Calculated properties

crystal  symmetry  functional  remark  total magnetic moment per formula unit [μB]
IrIn4  I4/mmm  DFT-r2SCAN  -  0.00
Nd3GdAl4O12  Pm  DFT-r2SCAN  4f moments left out; the magnetic order is undecided  7.0
NaBa2VO5  P21/m  r²SCANh  -  0.00
CrP  Pnma  DFT-r2SCAN  -  0.00
In3GaGe10N16  P1  DFT-r2SCAN  -  0.00
Sr3ThN3  Pm-3m  DFT-r2SCAN  -  0.81
FeTaO4  C2/m  DFT-PBEsol  other calculations of this phase find no net moment  5.00
LaMgSn  P4/nmm  DFT-r2SCAN  -  0.85